Computed values

formula, symmetry, method, result
γ-magnesium silver antimonide, -, r2SCAN, phonon-limited resistivity at room temperature along the most conductive direction (r2SCAN) 33.03 uOhm cm
NbTiB2, Amm2, r2SCAN, phonon-limited resistivity at room temperature along the most conductive direction (r2SCAN) 7.37 uOhm cm; r2SCAN electrical resistivity anisotropy ratio (max/min) 3.3; phonon-limited resistivity at 77 K from the Ziman formula (r2SCAN) 0.68 uOhm cm; temperature coefficient of resistivity (TCR) due to electron-phonon scattering at room temperature 0.483 % per K; Drude mean free time of electrons at room temperature from the r2SCAN functional 15.9 fs; r2SCAN plasma frequency 4.77 eV
Tc2MoGe, Fm-3m, r2SCAN, "phonon-limited resistivity at room temperature along the most conductive direction (r2SCAN) 43.28 uOhm cm; r2SCAN electrical resistivity anisotropy ratio (max/min) 1; phonon-limited resistivity at 77 K from the Ziman formula (r2SCAN) 7.30 uOhm cm; r2SCAN relative temperature coefficient of the electron-phonon resistivity, d(ln ρ)/dT, at room temperature 0.36 % per K; Drude mean free time of electrons at room temperature from the r2SCAN functional 6.2 fs; r2SCAN plasma frequency 4.28 eV"
TiMgB4, P6/mmm, r2SCAN, phonon-limited resistivity at room temperature along the most conductive direction (r2SCAN) 6.25 uOhm cm; r2SCAN electrical resistivity anisotropy ratio (max/min) 1.15; phonon-limited resistivity at 77 K from the Ziman formula (r2SCAN) 0.16 uOhm cm; temperature coefficient of resistivity (TCR) due to electron-phonon scattering at room temperature 0.587 % per K; Drude mean free time of electrons at room temperature from the r2SCAN functional 35.6 fs; r2SCAN plasma frequency 4.48 eV